* Rh6Sc2B in No. 225, point defect B_i^{×}, 36-atom cell, from the pure elements: r2SCAN+SOC (remark: doubtful: it includes the strain energy of another functional's geometry) formation energy E_f 0.28 eV
* sulvanite-type Cu3TaSe4 in P-43m, neutral Ta vacancy, Ta-rich: r2SCAN formation energy E_f 5.44 eV
* Hf3Se4Te2 in No. 12, point defect V_Hf^{×} (next to 6 Se), 27-atom cell, from the pure elements: MACE-MPA-0+D3(BJ) (machine-learned potential) formation energy E_f 5.76 eV
* SnCdNa2Cl6 in No. 146, point defect Cl_i^{×}, 40-atom cell, from the pure elements: PET-MAD-S 1.6 (machine-learned potential) formation energy E_f 0.19 eV